Formula, Space group, Functional, Remark, Result
monoclinic Ga2Ti3HfSi4, Cm, r²SCAN, -, unit cell volume (20 atoms) 309.0 Å³; volume per atom 15.45 Å³
Sr2NdTaO6, P21/c, r²SCAN, -, unit cell volume 295.8 Å³; number of atoms in the cell 20
orthorhombic NiRhMo2, Pmmm, GGA-PBEsol, -, unit cell volume 54.15 Å³; number of atoms in the cell 4
trigonal ordered Zn0.5Cd0.5Se, P3m1, Stillinger-Weber (force field), -, unit cell volume (8 atoms) 200.6 Å³; volume per atom 25.08 Å³
orthorhombic Au2Ag3Zr3, Pmm2, GGA-PBEsol, -, unit cell volume (8 atoms) 147.7 Å³
tetragonal AlZn2Rh4Ti, P4/mmm, PET-MAD-S 1.6 (machine-learned potential), -, volume of the unit cell 109.0 Å³; number of atoms in the cell 8
monoclinic GeSi2O6, C2, rigid-ion Morse (force field), -, cell volume V 247.3 Å³; number of atoms in the cell 18; volume per atom 13.74 Å³
hexagonal CdSe, P6_3mc, HSE, -, cell volume (16 atoms) 464.2 Å³
tetragonal W2MgBaO8, I-4m2, r²SCAN+rVV10, -, unit cell volume 384.7 Å³; number of formula units Z 2; volume per atom 16.03 Å³
cotunnite-type ZrO2, -, GGA-PBEsol, -, cell volume V 119.3 Å³; number of atoms in the cell 12; volume per atom 9.940 Å³
Ba3ZrTi2O9, Pmm2, GGA-PBE, -, unit cell volume 210.6 Å³; number of formula units Z 1
orthorhombic SrSeO4, Cmce, r²SCAN, -, unit cell volume 748.3 Å³; number of atoms in the cell 48; volume per atom 15.59 Å³
trigonal SnGe5, P3m1, r²SCAN, -, volume of the unit cell 149.1 Å³; number of atoms in the cell 6
tetragonal AlMo, P4/nmm, TM, -, cell volume (Z = 2) 60.51 Å³
V2B2As, R-3m, GGA-PBE, -, cell volume V (hexagonal axes) 160.8 Å³; number of atoms in the cell 15
orthorhombic HgMg3S4, Cmmm, SevenNet-l3i5 (machine-learned potential), -, unit cell volume 306.4 Å³; number of formula units Z 2
orthorhombic BiCaO2Br, Cmcm, optB86b-vdW, -, unit-cell volume 391.6 Å³; number of formula units Z 4
hexagonal InNi3Mg2, P6_3/mmc, MACE-MPA-0 (machine-learned potential), -, unit cell volume (12 atoms) 183.6 Å³
tetragonal Os4UB4, I4_1/acd, r²SCAN, -, cell volume V (72 atoms) 856.8 Å³
tetragonal Zn3Ta, P4/mmm, SevenNet-0 (machine-learned potential), doubtful: it relaxed to a cell whose proportions differ from the given one's by over 8%, volume of the unit cell (Z = 1) 60.64 Å³
triclinic Hg4Mg2Se5S, P1, r²SCAN+rVV10+SOC, -, cell volume 325.9 Å³; number of atoms in the cell 12; volume per atom 27.16 Å³
orthorhombic PdPt3Si2, C222, AM05, -, unit cell volume 181.8 Å³; number of atoms in the cell 12; volume per atom 15.15 Å³
Al6P5As, Pmm2, GFN1-xTB (tight binding), -, cell volume V (12 atoms) 257.4 Å³
tetragonal AlMgGe, P4/nmm, GGA-PBEsol, -, cell volume V 112.4 Å³; number of formula units Z 2; volume per atom 18.74 Å³